DFT results

Compound; Space group; Theory; Result
Cu2AlBS4; I-4; HISS; "volume of the unit cell 259.8 Å³; number of atoms in the cell 16"
L10 MnGa; P4/mmm; SevenNet-0 (machine-learned potential); "volume of the unit cell 26.95 Å³; number of atoms in the cell 2"
tetragonal barium titanium oxide; No. 99; PBE; "volume of the unit cell 66.83 Å³; number of atoms in the cell 5; volume per atom 13.37 Å³"
intermetallic CaNbIr₂Al; No. 22; MACE-MPA-0 (machine-learned potential); volume of the unit cell (Z = 4) 389.4 Å³
lead dibromide (PbBr₂); No. 164; r2SCAN+rVV10; "volume of the unit cell (Z = 1) 105.8 Å³; volume per atom 35.25 Å³"
Mg₃S₄Te₂Zn₃; No. 156; r2SCAN+SOC; "volume of the unit cell 290.5 Å³; number of atoms in the cell 12"
BaCu₂KS₆Ti₂; No. 38; r2SCAN; "volume of the unit cell 483.4 Å³; number of atoms in the cell 24; volume per atom 20.14 Å³"
ordered InAs₀.₅Sb₀.₅; No. 160; PBEsol; "volume of the unit cell (hexagonal axes) 753.8 Å³; number of atoms in the cell 24; volume per atom 31.41 Å³"
plutonium hafnium bromide (PuHfBr₆); No. 12; r2SCAN+rVV10; "volume of the unit cell 515.5 Å³; number of atoms in the cell 16"
tantalum arsenide (TaAs); No. 189; PET-MAD-S 1.6 (machine-learned potential); "volume of the unit cell (6 atoms) 120.4 Å³; volume per atom 20.06 Å³"
sodium tantalum niobium oxide (Na₂TaNbO₆); No. 146; MACE-MPA-0 (machine-learned potential); volume of the unit cell (hexagonal axes, 30 atoms) 403.1 Å³
AuPbAs; P3m1; LDA; "volume of the unit cell (Z = 1) 69.07 Å³; volume per atom 23.02 Å³"
K₂LaNaO₁₀Tc₂; No. 115; r2SCANh; "volume of the unit cell 254.9 Å³; number of atoms in the cell 16"
wurtzite CuCl; P63mc; PBEsol; "volume of the unit cell 74.19 Å³; number of formula units Z 2"
SbPO2F6; P-1; SevenNet-l3i5+D3(BJ) (machine-learned potential); volume of the unit cell (20 atoms) 291.5 Å³
colquiriite-type CrF₆LiSr; -; PBE+U; "volume of the unit cell 252.5 Å³; number of atoms in the cell 18; volume per atom 14.03 Å³"
CoFeO₆Te; No. 102; r2SCAN+U; volume of the unit cell (18 atoms) 191.2 Å³
CsTa3O6(SeO3)2; P-3m1; optB86b-vdW; "volume of the unit cell 281.2 Å³; number of formula units Z 1"
nickel iridium germanide (Ni₁₄IrGe); No. 38; r2SCAN; "volume of the unit cell 352.3 Å³; number of formula units Z 2"
spinel mercury indium sulfide; -; PBEsol; "volume of the unit cell 1289 Å³; number of atoms in the cell 56"
CeZnCd; P-62m; PBEsol; "volume of the unit cell 196.2 Å³; number of atoms in the cell 9"
gadolinium tungsten oxide (Gd₂W₂O₉); No. 14; r2SCAN+U; "volume of the unit cell 645.3 Å³; number of atoms in the cell 52; volume per atom 12.41 Å³"
trinickel boride (Ni₃B); No. 62; PBE0; volume of the unit cell (16 atoms) 145.8 Å³
intermetallic LiGa₂; No. 123; r2SCAN; volume of the unit cell (Z = 1) 49.35 Å³